Computed values

At the r2SCAN with HSE06's opening level, amorphous SiO2/largely crystalline HfO2 with a layer of Ba-Th oxide containing 50% Ba and 50% Th (remark: a learned potential made the glass) shows a calculated E_g(slab) of 4.877 eV.